Calculated properties

crystal; functional; remark; result
Pnna SnWO4(010) on P2/c NiWO4(120); r²SCAN+rVV10; -; "work of separation (WoS) 0.75 J m-2; minimum interfacial distance 1.92 Å"
Fe3Al(111) on top of hexagonal MoS2(0001); r²SCAN+rVV10; this method failed a lab check: work of separation; work of separation (WoS) 1.40 J m-2
Pb(100) on top of CaHCl(001); r²SCAN+rVV10; this method failed a lab check: work of separation; work of separation (WoS) 0.241 J m-2
Au(100) on top of Ag2ZnSnS4(001); r²SCAN+rVV10; this method failed a lab check: work of separation; work of separation (WoS) 1.07 J m-2